First-principles data

crystal  case  functional  remark  result
amorphous Ga2O3  W on Ga's site, mean over sites, Fermi level at the valence band's top, against bcc W and α-Ga  r²SCAN  the same calculation in HSE06 failed its lab check; a learned potential made the glass  E_form for charge state +3 -5.04 eV; E_form for charge state +2 -3.04 eV; E_form for charge state +1 -0.48 eV; E_form for charge state 0 2.47 eV; E_form for charge state -1 5.93 eV
a-O0.6Sr0.2Ti0.2  Nb(Ti) defect, mean over sites, Fermi level at the valence band's top, against bcc Nb and ω-Ti  r²SCAN  the same calculation in HSE06 failed its lab check; a learned potential made the glass  E_form for charge state +1 -1.10 eV; E_form for charge state 0 2.06 eV; E_form for charge state -1 5.61 eV
a-O0.6364La0.1818Hf0.1818  B(Hf) defect, mean over sites, Fermi level at the valence band's top, against α-rhombohedral B and hcp Hf  r²SCAN  the same calculation in HSE06 failed its lab check; a learned potential made the glass  E_form for charge state 0 5.75 eV; E_form for charge state -1 6.02 eV
amorphous Nb2O5  Ge on Nb's site, mean over sites, Fermi level at the valence band's top, against Ge and bcc Nb  r²SCAN  the same calculation in HSE06 failed its lab check; a learned potential made the glass  E_form for charge state 0 6.11 eV; E_form for charge state -1 6.47 eV; E_form for charge state -2 9.64 eV; E_form for charge state -3 12.67 eV
a-O0.6667Zr0.1667Si0.1667  Cl(i) defect, mean over sites, Fermi level at the valence band's top, against Cl2 molecules  r²SCAN  the same calculation in HSE06 failed its lab check; a learned potential made the glass  E_form for charge state +1 -0.67 eV; E_form for charge state 0 0.72 eV; E_form for charge state -1 1.48 eV
a-O0.6In0.4  S(O) defect, mean over sites, Fermi level at the valence band's top, against orthorhombic S8 and O2 molecules  r²SCAN  the same calculation in HSE06 failed its lab check; a learned potential made the glass  E_form for charge state +2 0.93 eV; E_form for charge state +1 2.44 eV; E_form for charge state 0 2.85 eV
a-O0.4545Hf0.1818Si0.1818N0.1818  P(Si) defect, mean over sites, Fermi level at the valence band's top, against black P and Si  r²SCAN  the same calculation in HSE06 failed its lab check in oxides; a learned potential made the glass  E_form for charge state +1 0.19 eV; E_form for charge state 0 3.23 eV; E_form for charge state -1 5.13 eV
amorphous Al2O3  interstitial Zn, mean over sites, Fermi level at the valence band's top, against hcp Zn  r²SCAN  the same calculation in HSE06 failed its lab check; a learned potential made the glass  E_form for charge state +2 -2.59 eV; E_form for charge state +1 0.17 eV; E_form for charge state 0 2.59 eV
amorphous Ta2O5  interstitial Au, mean over sites, Fermi level at the valence band's top, against fcc Au  r²SCAN  the same calculation in HSE06 failed its lab check; a learned potential made the glass  E_form for charge state +3 -2.35 eV; E_form for charge state +2 -1.20 eV; E_form for charge state +1 -0.48 eV; E_form for charge state 0 2.79 eV; E_form for charge state -1 5.02 eV
amorphous HfAl2O5  interstitial C, mean over sites, Fermi level at the valence band's top, against graphite  r²SCAN  the same calculation in HSE06 failed its lab check; a learned potential made the glass  E_form for charge state -2 10.44 eV; E_form for charge state -3 14.09 eV; E_form for charge state -4 17.01 eV
a-O0.6667Hf0.1667Si0.1667  As(O) defect, mean over sites, Fermi level at the valence band's top, against black As and O2 molecules  r²SCAN  the same calculation in HSE06 failed its lab check; a learned potential made the glass  E_form for charge state +1 4.55 eV; E_form for charge state 0 6.94 eV; E_form for charge state -1 9.91 eV
a-O0.6667Ti0.3333  Rh(Ti) defect, mean over sites, Fermi level at the valence band's top, against fcc Rh and ω-Ti  r²SCAN  the same calculation in HSE06 failed its lab check; a learned potential made the glass  E_form for charge state +1 7.42 eV; E_form for charge state 0 8.39 eV; E_form for charge state -1 9.81 eV; E_form for charge state -2 12.25 eV; E_form for charge state -3 14.87 eV
a-O0.6Sc0.4  N(i) defect, mean over sites, Fermi level at the valence band's top, against N2 molecules  r²SCAN  the same calculation in HSE06 failed its lab check; a learned potential made the glass  E_form for charge state +1 1.74 eV; E_form for charge state 0 3.39 eV; E_form for charge state -1 5.26 eV; E_form for charge state -2 7.69 eV; E_form for charge state -3 9.63 eV